DFT results

1. Ba$_3$ScAlO$_6$ (Cmmm): PBEsol unit cell volume (44 atoms) 676.5 Å³
2. Cs3SbBr6 (Fm-3m): PBE cell volume V (Z = 4) 1935 Å³
3. Pd$_3$InSn$_2$ (P2$_1$/m): r2SCAN unit cell volume (Z = 2) 235.6 Å³, volume per atom 19.63 Å³
4. HgAlS$_2$ (Amm2): r2SCAN+rVV10 conventional cell volume (16 atoms) 381.8 Å³, volume per atom 23.86 Å³
5. AgCuHgSiTe4 (I-4): r2SCAN volume of the unit cell (16 atoms) 475.2 Å³, volume per atom 29.70 Å³
6. Ni2TiSn (Fm-3m): r2SCAN volume of the conventional unit cell (Z = 4) 223.2 Å³, volume per atom 13.95 Å³
7. Ba$_6$IrO (P$\bar{3}$1m): r2SCAN+rVV10 unit-cell volume (Z = 1) 374.0 Å³, volume per atom 46.75 Å³
8. Zr4SeS7 (R3m): r2SCAN volume of the conventional unit cell (hexagonal axes) 870.7 Å³, number of formula units Z 3